Si2N2O in Cmc21, B on Si's site next to interstitial H; HSE; defect magnetic moment μ in the q = +1 state: 1 μB; defect magnetic moment μ in the q = 0 state: 0 μB
diamond cubic Si in #227, complex formed by an interstitial Co atom and substitutional Zn; HSE (remark: another spin is within 0.1 eV); defect magnetic moment μ in the q = 0 state: 1 μB
monoclinic HfO2, complex formed by substitutional Si on the Hf site and substitutional N on the O site; HSE; defect magnetic moment μ in the q = +3 state: 0 μB; defect magnetic moment μ in the q = +2 state: 1 μB; defect magnetic moment μ in the q = -1 state: 0 μB
baddeleyite (O2Zr), complex formed by substitutional Si on the Zr site and substitutional La on the Zr site; HSE (remark: the host may rearrange around La_Zr–Si_Zr(+1)); defect magnetic moment μ in the q = +1 state: 2 μB
alpha-quartz SiO2 in P3221, C on O's site; HSE; defect magnetic moment μ in the q = +2 state: 0 μB; defect magnetic moment μ in the q = 0 state: 2 μB; defect magnetic moment μ in the q = -1 state: 1 μB; defect magnetic moment μ in the q = -2 state: 0 μB
wurtzite AlN in #186, complex formed by substitutional Zn on the Al site and substitutional Ti on the Al site; HSE; defect magnetic moment μ in the q = +1 state: 1 μB; defect magnetic moment μ in the q = 0 state: 0 μB; defect magnetic moment μ in the q = -1 state: 1 μB
alpha-GaN, complex formed by substitutional Mg on the Ga site and substitutional Li on the Ga site; HSE (remark: the host may rearrange around Li_Ga–Mg_Ga(0)); defect magnetic moment μ in the q = 0 state: 1 μB
wurtzite OZn in #186, complex formed by a Zn vacancy and substitutional F on the O site; HSE; defect magnetic moment μ in the q = +1 state: 2 μB; defect magnetic moment μ in the q = 0 state: 1 μB; defect magnetic moment μ in the q = -1 state: 0 μB